Calculated properties

Compound & Space group & Functional & Result \\
\hline
CsBiSnBr6 & P312 & hybrid DFT (HSE06) & calculated smallest direct gap 3.34 eV; calculated band-gap energy (incl. SOC) 2.37 eV; calculated smallest direct gap including spin–orbit coupling (SOC) 2.37 eV \\
triclinic C30H40N2O2S4 & #2 & hybrid DFT (HSE06) & calculated smallest direct gap 1.58 eV; calculated band-gap energy (incl. SOC) 1.58 eV \\
monoclinic C5H3N2S2 & #4 & hybrid DFT (HSE06) & calculated smallest direct gap 1.60 eV \\
hexagonal KV3O6(SeO3)2 & #173 & hybrid DFT (HSE06) & calculated smallest direct gap 4.15 eV; calculated band-gap energy (incl. SOC) 4.08 eV \\